First-principles data

r2SCAN+rVV10 gives C24H28Nd2O26 (P-1) a C44 of 11.7 GPa, a C55 of 26.1 GPa, a C66 of 13.8 GPa, a C14 of 0.1 GPa, a C15 of 1.9 GPa and a C16 of -18.4 GPa.
r²SCAN predicts that orthorhombic MnAcBaS4 (Cmcm, #63) has a ρ × λ (worst axis) of 229 ×10⁻¹⁶ Ω m² and a transport spin polarisation of 100 %.
r2SCAN+rVV10 predicts that rhombohedral GaSiTe (R-3m, #166) (absolute temperature 300 K) has a lattice thermal conductivity κ_L in the a direction of 34 W m⁻¹ K⁻¹, a b-direction phonon thermal conductivity k_ph of 34 W m⁻¹ K⁻¹ and a lattice thermal conductivity κ_l in the c direction of 2.4 W m⁻¹ K⁻¹.
r²SCAN gives orthorhombic Cu2Mg5Ca (Immm, #71) a C11 of 50.6 GPa, a C12 of 34.1 GPa, a C13 of 39.9 GPa, a C22 of 84.9 GPa, a C23 of 24.4 GPa and a C33 of 64.1 GPa.
r²SCAN predicts that Mg2Ag3Zn2 (C2/m) has an absolute value of the nuclear quadrupole coupling constant of zinc of 2.35 MHz and a highest zero-field quadrupole resonance frequency of the Zn nuclei of 0.699 MHz.
r²SCAN gives tetragonal InNi2U2 (P4/mbm, #127) a ρ × λ (worst axis) of 38.3 ×10⁻¹⁶ Ω m².
r²SCAN predicts that hexagonal GaCuRhMg3Y3 (P-6, #174) has a shear modulus of elasticity of 29.7 GPa, a tensile modulus of 77.9 GPa, a Poisson ratio of 0.31, a calculated density of 4.93 g cm⁻³, a bulk modulus −V(∂P/∂V) of 67.9 GPa and a universal elastic anisotropy (A_U) of 1.1.
r²SCAN gives Sc5IrPt4 (P4/mmm) a real part of the dielectric constant at a wavelength of 633 nm of -7.8 and an imaginary part of the relative permittivity at 633 nm of 8.0.
r2SCAN+rVV10 predicts that P6/mmm TaB2(0001) on P4/nmm SnO(001) has a d_min (film–substrate) of 2.72 Å and an interface dipole potential of 0.84 eV.
r²SCAN predicts that tetragonal Pd2Hf3Te (I4/mmm, #139) (remark: the magnetic order is undecided) has a magnetization M of 0.00 μB/atom.
r²SCAN gives ZrCu (Pnma) a ΔE_f of -0.15 eV atom⁻¹.
r2SCAN+rVV10 predicts that orthorhombic UZnBa2Se5 (Cmc21, #36) has an atomic volume of 29.0 Å³/atom.
r2SCAN+rVV10 gives the sodium(110)–W-terminated tungsten carbide (0001) (tungsten carbide structure) interface an ideal work of separation (W_sep) of 1.44 J/m², a work of adhesion (lesser of the work of separation and twice the metal surface energy) of 0.53 J/m², an equilibrium wetting angle θ_eq of 0 ° and an interfacial spacing d of 2.87 Å.
r2SCAN+rVV10 predicts that C16H16Cl2N4O6 (P-1) has a ratio of bulk to shear moduli (K/G) of 2.59, a longitudinal elastic wave velocity (v_l) of 3.92 km/s, a v_t of 1.98 km/s, an average speed of sound of 2.22 km/s, a Debye temp. of 303 K and a minimum lattice contribution to the thermal conductivity of 0.92 W m⁻¹ K⁻¹.
rVV10 predicts that trigonal TaTi2S5Se (P3m1, #156) (at p = 1.5 GPa) has a frequency of the lowest Γ-point optical mode (negative values denote imaginary frequencies) of 31.08 cm-1.
r2SCAN+rVV10 predicts that orthorhombic RuTaTe4 (Pmn21, #31) has a DOS(E_F) (with SOC) of 0.41 per eV per atom.
r²SCAN gives orthorhombic Al2GaCu2Ba (Cmcm, #63) an ε_2 at 3 eV excluding the intraband (Drude) term of 17 and an ε_2 at 5 eV excluding the intraband (Drude) term of 6.0.
PET-OMat-S (machine-learned potential) gives Ti3Mn2Fe (P4/mmm) (+3% biaxial strain in the (001) plane) (remark: without LO-TO splitting) an ω_max(Γ) of 311 cm-1.
r²SCAN gives monoclinic Y5NS5 (C2/m, #12) a density of electronic states at ε_F of 0.27 per eV per atom.
r²SCAN gives orthorhombic Al4PdIrCa2 (Amm2, #38) a partial DOS of Ca 3d states at E_F per eV and Ca atom of 0.35, a partial DOS of Ir 5d states at E_F per eV and Ir atom of 0.40, a partial DOS of Pd 4d states at E_F per eV and Pd atom of 0.11 and a partial DOS of Al 3p states at E_F per eV and Al atom of 0.43.
r2SCAN+rVV10 gives orthorhombic Ba4As (Fdd2, #43) a net magnetization of 0.041 T and a spin polarisation P(E_F) of -14 %.
r²SCAN gives LiIO3 (P63) a band center of the strongest IR absorption of 756 cm-1, an integrated molar absorption coefficient of the strongest IR band of 1028 km/mol, an IR intensity summed over all modes of 2695 km/mol and a maximum polar LO phonon wavenumber of 840 cm-1.
r2SCAN+rVV10 gives rhombohedral SrCs6I8 (R-3, #148) an absolute value of the nuclear quadrupole coupling constant of strontium of 2.75 MHz and a highest zero-field quadrupole resonance frequency of the Sr nuclei of 0.458 MHz.
r2SCAN+rVV10 gives trigonal Mg2GeI6 (P-31m, #162) an absolute value of the nuclear quadrupole coupling constant of germanium of 0.179 MHz, a highest zero-field quadrupole resonance frequency of the Ge nuclei of 0.030 MHz, an EFG V_zz (I) of 9.12 ×10²¹ V/m², an I-site field-gradient asymmetry parameter of 0.68, an absolute value of the nuclear quadrupole coupling constant of iodine of 152 MHz and a highest zero-field quadrupole resonance frequency of the I nuclei of 42.3 MHz.